Computed values

monoclinic Bi2Mo3O12 [C2/c, No. 15] by r2SCAN => G 26.5 GPa, modulus of elasticity 67.0 GPa, Poisson's ratio ν 0.26, ρ 6.08 g cm⁻³, B 44.6 GPa, universal elastic anisotropy index 0.79 [observed: Bi2Mo3O12 (P21/c): density = 5.95 g/cm³]
monoclinic Mn2Fe(PO4)3 [C2/c, No. 15] by r²SCAN+U => one-dimensional rms displacement of Mn atoms at 298 K 0.071 Å, one-dimensional rms displacement of Fe atoms at 298 K 0.092 Å, one-dimensional rms displacement of P atoms at 298 K 0.070 Å, one-dimensional rms displacement of O atoms at 298 K 0.106 Å
La3Mg3Pt2Cu [P-62m] by r2SCAN => elastic stiffness constant C11 93.0 GPa, elastic stiffness constant C12 44.7 GPa, elastic stiffness constant C13 58.2 GPa, elastic stiffness constant C33 105 GPa, elastic stiffness constant C44 33.1 GPa
triclinic ZnAuO2 [P-1, No. 2] by r2SCAN => formation energy per atom -0.8 eV/atom